First-principles data

According to DFT (r2SCAN), AlGa4Ir4B (C2/m, no. 12) has a min. optical phonon freq. at Γ (imag. as negative) of 40.35 cm^-1. At the DFT (r2SCAN) level, CaBa3 (P-6m2, no. 187) shows a min. optical phonon freq. at Γ (imag. as negative) of 12.37 cm^-1. According to DFT-PBEsol, Pt2Mg (Pnma, no. 62) has a min. optical phonon freq. at Γ (imag. as negative) of 62.96 cm^-1. According to hybrid DFT (HSE06), AuY2LiO2Te2 (P-4m2, no. 115) (uniaxial strain ε = +0.8% along [100]) has a min. optical phonon freq. at Γ (imag. as negative) of 33.73 cm^-1. At the DFT-PBEsol level, SnNi3 (P63/mmc, no. 194) ((10-10)-plane biaxial strain: +1.6%) shows a min. optical phonon freq. at Γ (imag. as negative) of 100.8 cm^-1. At the DFT-PBEsol level, InCoSc2 (P4/mmm, no. 123) ((100) biaxial strain, ε∥ = -1.5%, ε⊥ = 0) shows a min. optical phonon freq. at Γ (imag. as negative) of 109.4 cm^-1. At the hybrid DFT (HSE06) level, CrB-type tungsten monoboride (+1% strain along [001], no Poisson relaxation) shows a min. optical phonon freq. at Γ (imag. as negative) of 160.7 cm^-1. According to GFN1-xTB (tight binding), InB4N5 (Imm2, no. 44) (remark: doubtful: it relaxed to a cell whose proportions differ from the given one's by over 8%) has a min. optical phonon freq. at Γ (imag. as negative) of -424.1 cm^-1. According to DFT-PBEsol, Pd7Sb (Fm-3m, no. 225) has a min. optical phonon freq. at Γ (imag. as negative) of 53.02 cm^-1, a λ of 0.291 and a 300 K electron mean free path of 4.176 nm. According to PET-OMat-S (machine-learned potential), AuNi2CdN (P4/mmm, no. 123) has a min. optical phonon freq. at Γ (imag. as negative) of -37.18 cm^-1. According to MACE-MPA-0+D3(BJ) (machine-learned potential), Mg5Cd2S7 (R3m, no. 160) has a min. optical phonon freq. at Γ (imag. as negative) of 24.72 cm^-1. According to DFT-PBEsol, GaRhNbLi (F-43m, no. 216) has a min. optical phonon freq. at Γ (imag. as negative) of 192.5 cm^-1 and a signed birefringence (nε − nω) of 0.000.